Simulation summary

## zirconium diphosphide (ZrP2) [Pnma]
LDA results
remark: doubtful: it includes the strain energy of another functional's geometry
formation enthalpy: -1.14 eV per atom

## CsNaV2O6 [C2/c]
r2SCAN results
formation enthalpy: -2.52 eV per atom